AlInSb2 (space group #160) / PET-OMat-S (machine-learned potential) / volume of the conventional unit cell (hexagonal axes, 12 atoms) 399.0 Å³
AgAlCuTi (space group #99) / r²SCAN / volume of the conventional unit cell 60.16 Å³ / number of atoms in the cell 4
Y6Pt3AlGa2 (space group C2) / GGA-PBEsol / volume of the conventional unit cell (24 atoms) 534.6 Å³ / volume per atom 22.27 Å³
LaLiO6Ti2 (space group #63) / r²SCAN / volume of the conventional unit cell 456.8 Å³ / number of formula units Z 4
AsBeLi (space group #129) / GGA-PBE / volume of the conventional unit cell 87.06 Å³ / number of atoms in the cell 6 / volume per atom 14.51 Å³
KP3Si2 (space group #15) / vdW-DF-cx / volume of the conventional unit cell 2147 Å³ / number of atoms in the cell 96
Ag2AsMnSe4 (space group #82) / r2SCAN+rVV10 / volume of the conventional unit cell 409.6 Å³ / number of atoms in the cell 16 / volume per atom 25.60 Å³
fluorite-type strontium dichloride / RPBE / volume of the conventional unit cell 370.4 Å³ / number of atoms in the cell 12
Hg2LaPd2 (space group #69) / BEEF-vdW / volume of the conventional unit cell (20 atoms) 477.2 Å³ / volume per atom 23.86 Å³
magnesium germanium nitride (MgGeN2) (space group #156) / PBEsol+D3 / volume of the conventional unit cell (4 atoms) 48.28 Å³ / volume per atom 12.07 Å³
hcp Ta (space group P63/mmc) / EAM (force field) (remark: doubtful: it relaxed to a cell whose proportions differ from the given one's by over 8%) / volume of the conventional unit cell 35.49 Å³ / number of atoms in the cell 2
cristobalite-like boron orthophosphate / HSE / volume of the conventional unit cell 128.5 Å³ / number of atoms in the cell 12 / volume per atom 10.71 Å³